BaPd3As2 [C2/m] by r2SCAN meta-GGA -> DOS at EF 0.50 per eV per atom